At the the Boltzmann equation for a metal (r2SCAN, scaled by Ziman's formula, with PBEsol's spin-orbit correction) level, TaW3 in #71 shows a Ziman resistivity ρe-ph at T = 77 K (r²SCAN plus SOC correction, if any) of 0.68 uOhm cm.
At the the Boltzmann equation for a metal (r2SCAN, scaled by Ziman's formula, with PBEsol's spin-orbit correction) level, Y2ZnTe in #166 (spin-orbit: if heavy) shows a Ziman resistivity ρe-ph at T = 77 K (r²SCAN plus SOC correction, if any) of 9.79 uOhm cm.